{"formula": "tetragonal TiMoSn", "sg": "I4/mmm", "xc": "r²SCAN", "magnitude of the spin contribution to the titanium magnetic moment in the presence of SOC [μB]": 0.17}